First-principles data

Calculations on orthorhombic manganese protactinium tantalum oxide (Mn2PaTaO8) [Imm2, orthorhombic] with r²SCAN+U yield a net moment of 0.67 μB/atom.
Calculations on MgCdTi2O6 [R3] with r2SCAN yield a net moment of 0.00 μB/atom.
With r2SCAN, we obtain for MgCrAs [P4/nmm] a net moment of 0.00 μB/atom.
Calculations on CsCl-type InNi with r2SCAN yield a net moment of 0.00 μB/atom.
Calculations on L12 PtFe3 [Pm-3m, cubic] with r2SCAN yield a net moment of 2.34 μB/atom. Experiment gives it a saturation moment per atom of 2.24 μB (Cu3Au type, 0 K, ordered state).
Calculations on monoclinic indium tantalum sulfide (InTaS4) [P2_1, monoclinic] with r²SCAN+rVV10 yield a net moment of 0.00 μB/atom.
Calculations on a (001)-oriented surface of orthorhombic platinum nickel phosphide (Pt6Ni5P) [Immm, orthorhombic] (slab thickness = 17.2 Å) with HSE06 yield a net moment of 0.64 μB/atom.
Calculations on TiFe2Ni9 [P4/mmm] with r2SCAN yield a net moment of 0.90 μB/atom.
With r2SCAN, we obtain for triclinic lanthanum tantalum molybdenum carbide (LaTa6Mo2C8) [P-1, triclinic] a net moment of 0.00 μB/atom.
With r²SCAN+U, we obtain for monoclinic FeLi4SbO6 [C2, monoclinic] a net moment of 0.00 μB/atom.
With r2SCAN, we obtain for rhombohedral Cr2Mn2Al intermetallic [R-3m, rhombohedral] a net moment of 0.00 μB/atom.
With r²SCAN+rVV10, we obtain for tetragonal cobalt manganese selenide (CoMnSe2) [P-4m2, tetragonal] a net moment of 0.50 μB/atom.